{"formula": "cubic Cd4S3Se", "sg": "P-43m, No. 215", "xc": "PET-OMat-S (machine-learned potential)", "unit cell volume (8 atoms) [Å³]": 216.4}
{"formula": "ZnMoO4", "sg": "P2/c", "xc": "HSE", "cell volume (Z = 2) [Å³]": 132.2}
{"formula": "TlNaCdSnS4", "sg": "I-4", "xc": "HSE", "unit-cell volume [Å³]": 439.0, "number of atoms in the cell": 16}
{"formula": "trigonal Ba2Cu2AlF11", "sg": "P32, No. 145", "xc": "r²SCAN", "unit cell volume [Å³]": 650.4, "number of atoms in the cell": 48}
{"formula": "rhombohedral PdNi2Ge4", "sg": "R-3m, No. 166", "xc": "GGA-PBEsol", "cell volume V (hexagonal axes, 21 atoms) [Å³]": 315.7, "volume per atom [Å³]": 15.03}
{"formula": "Sr2MnO4", "sg": "I4/mmm", "xc": "r²SCAN", "unit cell volume [Å³]": 179.5, "number of formula units Z": 2, "volume per atom [Å³]": 12.82}
{"formula": "tetragonal K2TlVSe4", "sg": "I-42m, No. 121", "xc": "PET-OMat-S+D3(BJ) (machine-learned potential)", "cell volume V (16 atoms) [Å³]": 469.1, "volume per atom [Å³]": 29.32}
{"formula": "Bi7AsTe4", "sg": "P3m1", "xc": "GFN1-xTB (tight binding)", "unit cell volume (12 atoms) [Å³]": 359.4, "volume per atom [Å³]": 29.95}
{"formula": "monoclinic PdPt17S36", "sg": "P2/m, No. 10", "xc": "HSE06+D3", "unit cell volume (54 atoms) [Å³]": 922.9, "volume per atom [Å³]": 17.09}
{"formula": "triclinic CaBi(PO4)Cl2", "sg": "P-1, No. 2", "xc": "r²SCAN", "unit cell volume [Å³]": 339.3, "number of formula units Z": 2}
{"formula": "tetragonal Ta2Ti5WMo4", "sg": "I4/mmm, No. 139", "xc": "r²SCAN", "unit cell volume (24 atoms) [Å³]": 390.7}
{"formula": "orthorhombic Fr2GeAs2", "sg": "Ibam, No. 72", "xc": "r2SCAN+rVV10", "unit cell volume (20 atoms) [Å³]": 753.4, "volume per atom [Å³]": 37.67}
{"formula": "trigonal BaMg5P4", "sg": "P-3m1, No. 164", "xc": "SevenNet-0+D3(BJ) (machine-learned potential)", "cell volume V (10 atoms) [Å³]": 215.4}
{"formula": "monoclinic Rb4H2O2BrCl", "sg": "Pm, No. 6", "xc": "DFT-LDA", "volume of the unit cell [Å³]": 226.4, "number of formula units Z": 1}
{"formula": "trigonal In4TeSe2S", "sg": "P3m1, No. 156", "xc": "PBEsol+D3", "cell volume [Å³]": 234.8, "number of formula units Z": 1}
{"formula": "KCu5S3", "sg": "C2/c", "xc": "r²SCAN", "unit-cell volume [Å³]": 1920, "number of atoms in the cell": 108}